First-principles data

Task: estimate the r²SCAN0 result for Ba24Sr11CrO36 [Pm] (remark: the magnetic order is undecided).
Answer: net moment m per formula unit 4.00 μ_B

Q: What does v2-sregTM give for Co₃PtCu₃ [Imm2, #44] (remark: another spin order may be lower)?
A: The net moment m per formula unit is 5.32 μ_B.

Q: What does r²SCAN give for SrAcCrO₄ [I4mm, #107]?
A: The net moment m per formula unit is 0.00 μ_B.

Task: estimate the WC result for MnCu₃ [Pm3̄m, #221] (remark: not the ground state).
Answer: net moment m per formula unit 3.86 μ_B

Task: estimate the r²SCAN result for BaCuO₂ (barium cuprate) [Cmcm, #63].
Answer: net moment m per formula unit 0.00 μ_B

Q: What does r²SCAN give for CrCu₄Rh₂Pd [P4̄m2, #115] (remark: another spin order may be lower)?
A: The net moment m per formula unit is 2.31 μ_B.

Task: estimate the GGA-PBEsol result for L12 Ni3Pt [Pm-3m].
Answer: net moment m per formula unit 2.41 μ_B

Q: What does r²SCAN give for Ta4NiSi [P4/mcc]?
A: The net moment m per formula unit is 0.00 μ_B.